Simulation summary

With r²SCAN, we obtain for Mg$_2$Ni$_5$AlB$_2$ (P4/mbm, no. 127) a density of states at the Fermi level of 0.52 per eV per atom.

Calculations on Bi$_2$TeO$_5$(100) covered by CaS(100) with r2SCAN+rVV10 with HSE06 band edges yield a valence band lineup (CaS measured from Bi$_2$TeO$_5$) of 1.06 eV and a conduction band lineup (CaS measured from Bi$_2$TeO$_5$) of 1.37 eV.

Calculations on PdAl (Cmcm) (on the lattice of AuAl) with LDA yield a D(E) averaged from about 0.2 eV below to about 0.2 eV above E$_F$ of 0.415 states/eV per atom and a mean Fermi velocity ⟨v$_F$⟩ of 7.907 10⁵ m/s.

With r²SCAN, we obtain for Cr3Co (Pm-3n) a magnetization M of 0.02 μB per atom.

With r²SCAN, we obtain for BaPr2CoS5 (I4/mcm) a root-mean-square displacement of barium along the c axis at 298 K of 0.109 angstrom, an rms vibrational amplitude of barium in a direction perpendicular to c at 298 K of 0.112 angstrom, a root-mean-square displacement of praseodymium along the c axis at 298 K of 0.090 angstrom, an rms vibrational amplitude of praseodymium in a direction perpendicular to c at 298 K of 0.081 angstrom, a root-mean-square displacement of cobalt along the c axis at 298 K of 0.074 angstrom and an rms vibrational amplitude of cobalt in a direction perpendicular to c at 298 K of 0.096 angstrom.

With r2SCAN with HSE06 band edges, we obtain for Ba on SiGe(001) an electron barrier height of 0.51 eV and a hole barrier height of 0.53 eV.

With r²SCAN, we obtain for the (331) surface of Pd7Te (Fm-3m) a γ$_{surf}$ of 1.35 J/m^2.

Calculations on ZrPdAu$_2$ (Pmmn, no. 59) with r²SCAN yield a size of the Pd NMR quadrupolar coupling C$_Q$ of 120 MHz and a highest Pd NQR frequency of 32.3 MHz.